{"formula": "CoPt2Al2", "sg": "Imm2, No. 44", "xc": "MACE-MPA-0 (machine-learned potential)", "unit cell volume [Å³]": 140.5, "number of atoms in the cell": 10}
{"formula": "Ti6Ru5Cu3", "sg": "P4/mmm, No. 123", "xc": "PBE", "unit cell volume (14 atoms) [Å³]": 199.6, "volume per atom [Å³]": 14.26}